{"compound": "tetragonal Pd15AlSn4", "space_group": "P4/mmm, #123", "method": "r2SCAN", "4d-projected local density of states at the Fermi level per eV per palladium atom": 0.49, "3p-projected local density of states at the Fermi level per eV per aluminum atom": 0.16, "5s-projected local density of states at the Fermi level per eV per tin atom": 0.11, "5p-projected local density of states at the Fermi level per eV per tin atom": 0.21}
{"compound": "EuNpO4(OH)·H2O", "space_group": "P-1", "method": "r2SCAN", "plasma frequency ω_p [eV]": 0.18, "square root of the mean-square Fermi velocity [×10⁵ m/s]": 0.15, "product of resistivity and mean free path [×10⁻¹⁶ Ω m²]": 265, "smallest intraband plasma frequency [eV]": 0.10, "ω_p,max [eV]": 0.26, "ρ × λ (best axis) [×10⁻¹⁶ Ω m²]": 147}
{"compound": "Sr2Ag2F7", "space_group": "C2/m", "method": "r2SCAN", "net spin moment [μB per atom]": 0.00}
{"compound": "monoclinic Mg12Au2Ga5", "space_group": "C2/m, #12", "method": "r2SCAN", "5d-projected local density of states at the Fermi level per eV per gold atom": 0.058, "4s-projected local density of states at the Fermi level per eV per gallium atom": 0.081, "4p-projected local density of states at the Fermi level per eV per gallium atom": 0.48}